{"compound": "In₂S₃", "space_group": "Cc, No. 9", "system": "-4.5% uniaxial strain along [010]", "method": "CAM-B3LYP", "computed band gap [eV]": 5.37, "observed": "unstrained In2S3 (β, I41/amd): band gap 2.0 eV (direct)"}